Calculated properties

Cu2ZrTe2S (C2/m, monoclinic), (40-1)-oriented surface, outermost layer Te, subsurface a half-occupied layer of Cu and Te, from the bulk band edges by r2SCAN -> surface EA 4.16 eV
BiAsSe3 (R3m, rhombohedral), (0001)-oriented surface, outermost layer Se, subsurface As, from the bulk band edges by HSE06 -> surface EA 4.95 eV